First-principles data

- trigonal LiMgCl<sub>3</sub> (P3m1, trigonal): r²SCAN+rVV10 formation energy -2.12 eV/atom
- YPO4 (I41/a): DFT-r2SCAN density 4.70 g/cm³, energy above competing phases 67 meV/atom, cohesive energy 6.38 eV/atom; vs expt.: YPO4 (xenotime, I41/amd): density 4.277 g/cm³ (X-ray cell)